Calculated properties

Sn2SSe (R-3m, #166) by PBE -> unit cell volume (hexagonal axes) 315.8 Å³, number of formula units Z 3
Cu6FeSnS8 (F-43m) by r2SCAN -> volume of the conventional unit cell (64 atoms) 1180 Å³
rutile-type SiO2 by PBE -> conventional cell volume (Z = 2) 48.66 Å³
BiCu4Pd (F-43m, #216) by HSE06 -> conventional cell volume (Z = 4) 354.4 Å³, volume per atom 14.77 Å³